Formula	Symmetry	Method	Shortest distance from Cd to its first shell of neighbours [Å]	Longest distance from Cd to its first shell of neighbours [Å]
monoclinic Hg$_4$CdSe$_2$Te$_3$	C2/m, no. 12	r2SCAN	2.923	2.943